{"formula": "In2GaSn3", "sg": "Cmmm, orthorhombic", "xc": "r2SCAN", "In-site Vzz [×10²¹ V/m²]": -2.92, "In-site field-gradient asymmetry parameter": 0.68, "modulus of the indium nuclear quadrupole coupling e²Qq/h [MHz]": 54.4, "maximum indium nuclear quadrupole resonance (NQR) frequency [MHz]": 8.72, "Ga-site Vzz [×10²¹ V/m²]": -4.70, "Ga-site field-gradient asymmetry parameter": 0.74}
{"formula": "Ba2Pt3AgSb4", "sg": "P-4m2", "xc": "r2SCAN+rVV10", "Ba-site Vzz [×10²¹ V/m²]": -2.32, "Ba-site field-gradient asymmetry parameter": 0.65, "modulus of the barium nuclear quadrupole coupling e²Qq/h [MHz]": 13.3, "maximum barium nuclear quadrupole resonance (NQR) frequency [MHz]": 7.09, "Ag-site Vzz [×10²¹ V/m²]": -1.54, "Ag-site field-gradient asymmetry parameter": 0.00}
{"formula": "KPtPaSe3", "sg": "Cmcm, orthorhombic", "xc": "r2SCAN+rVV10", "K-site Vzz [×10²¹ V/m²]": -0.44, "K-site field-gradient asymmetry parameter": 0.14, "modulus of the potassium nuclear quadrupole coupling e²Qq/h [MHz]": 0.644, "maximum potassium nuclear quadrupole resonance (NQR) frequency [MHz]": 0.323}
{"formula": "K2LiCrCl6", "sg": "P-3m1", "xc": "r2SCAN+U+rVV10", "K-site Vzz [×10²¹ V/m²]": 0.71, "K-site field-gradient asymmetry parameter": 0.00, "modulus of the potassium nuclear quadrupole coupling e²Qq/h [MHz]": 1.04, "maximum potassium nuclear quadrupole resonance (NQR) frequency [MHz]": 0.521, "Li-site Vzz [×10²¹ V/m²]": 0.043, "Li-site field-gradient asymmetry parameter": 0.00}
{"formula": "La11Mg9Ni4", "sg": "Cmmm", "xc": "r2SCAN", "Ni-site Vzz [×10²¹ V/m²]": 5.29, "Ni-site field-gradient asymmetry parameter": 0.84, "modulus of the nickel nuclear quadrupole coupling e²Qq/h [MHz]": 20.7, "maximum nickel nuclear quadrupole resonance (NQR) frequency [MHz]": 11.5}
{"formula": "C17H15NO4", "sg": "P-1, triclinic", "xc": "r2SCAN+rVV10", "N-site Vzz [×10²¹ V/m²]": -4.94, "N-site field-gradient asymmetry parameter": 0.60, "modulus of the nitrogen nuclear quadrupole coupling e²Qq/h [MHz]": 2.44, "maximum nitrogen nuclear quadrupole resonance (NQR) frequency [MHz]": 2.20}
{"formula": "CsNbO(SO4)2", "sg": "Pnma, orthorhombic", "xc": "r2SCAN", "Cs-site Vzz [×10²¹ V/m²]": 7.32, "Cs-site field-gradient asymmetry parameter": 0.04, "modulus of the cesium nuclear quadrupole coupling e²Qq/h [MHz]": 0.607, "maximum cesium nuclear quadrupole resonance (NQR) frequency [MHz]": 0.130, "Nb-site Vzz [×10²¹ V/m²]": -4.89, "Nb-site field-gradient asymmetry parameter": 0.80}
{"formula": "CaPt4Zn4", "sg": "P4_2/nmc, tetragonal", "xc": "r2SCAN", "Ca-site Vzz [×10²¹ V/m²]": 2.52, "Ca-site field-gradient asymmetry parameter": 0.00, "modulus of the calcium nuclear quadrupole coupling e²Qq/h [MHz]": 2.49, "maximum calcium nuclear quadrupole resonance (NQR) frequency [MHz]": 0.533, "Zn-site Vzz [×10²¹ V/m²]": -8.46, "Zn-site field-gradient asymmetry parameter": 0.69}
{"formula": "La2RhAuC", "sg": "P4/mmm", "xc": "r2SCAN", "C-site Vzz [×10²¹ V/m²]": -3.20, "C-site field-gradient asymmetry parameter": 0.00}
{"formula": "TlCrOsO6", "sg": "P312, trigonal", "xc": "r2SCAN", "Cr-site Vzz [×10²¹ V/m²]": -0.83, "Cr-site field-gradient asymmetry parameter": 0.81, "modulus of the chromium nuclear quadrupole coupling e²Qq/h [MHz]": 3.00, "maximum chromium nuclear quadrupole resonance (NQR) frequency [MHz]": 1.66}
{"formula": "Rb2Ag2HfTe4", "sg": "C222, orthorhombic", "xc": "r2SCAN+rVV10", "Rb-site Vzz [×10²¹ V/m²]": -1.38, "Rb-site field-gradient asymmetry parameter": 0.61, "modulus of the rubidium nuclear quadrupole coupling e²Qq/h [MHz]": 4.45, "maximum rubidium nuclear quadrupole resonance (NQR) frequency [MHz]": 2.36, "Hf-site Vzz [×10²¹ V/m²]": -1.50, "Hf-site field-gradient asymmetry parameter": 0.19}
{"formula": "MgGa4Al4", "sg": "I4/mmm, tetragonal", "xc": "r2SCAN", "Mg-site Vzz [×10²¹ V/m²]": -0.17, "Mg-site field-gradient asymmetry parameter": 0.00, "modulus of the magnesium nuclear quadrupole coupling e²Qq/h [MHz]": 0.835, "maximum magnesium nuclear quadrupole resonance (NQR) frequency [MHz]": 0.250, "Ga-site Vzz [×10²¹ V/m²]": 2.33, "Ga-site field-gradient asymmetry parameter": 0.69}